| Crystal | Symmetry | Method | Result |
|---|---|---|---|
| ScPt6Be3 | P63mc | DFT-r2SCAN | formation energy from the elements -0.66 eV atom⁻¹ |
| Sr2CaBr6 | Pnnm | r2SCAN+rVV10 | net magnetic moment μ 0.00 μB/atom |
| C15 Laves phase CeIr2 | - | DFT-r2SCAN | formation energy from the elements -0.82 eV atom⁻¹ |
| Fe5Pt3N | I-4m2 | DFT-r2SCAN | net magnetic moment μ 1.81 μB/atom |